Simulation summary

We ran r²SCAN on tetragonal LiYbO2 (space group I41/amd) (remark: the magnetic order is undecided) and found that its net moment is 1.0 μB/formula unit.

When triclinic Zn4Fe4Rh3SiO16 (space group P-1) is calculated with HSE, the net moment is 0.00 μB/formula unit.

When tetragonal RbNa3Mn2F12 (space group P-4m2) is calculated with PBE+U (remark: another spin order may be lower), the net moment is 5.99 μB/formula unit.

When monoclinic Rb4OsO4 (space group C2/m) is calculated with HSEsol (remark: other calculations of this phase find no net moment), the net moment is 2.00 μB/formula unit.

We ran vdW-DF-C09 on cubic Fe3Si (space group Pm-3m) and found that its net moment is 6.08 μB/formula unit.

We ran GGA-PBE on tetragonal Pt3Ge (space group P4/mbm) and found that its net moment is 0.00 μB/formula unit.

We ran r2SCAN+rVV10 on orthorhombic CsBeInF4 (space group Pnma) and found that its net moment is 0.00 μB/formula unit.

We ran r2SCAN+rVV10 on triclinic Mg2Sc2Te5 (space group P-1) and found that its net moment is 0.00 μB/formula unit.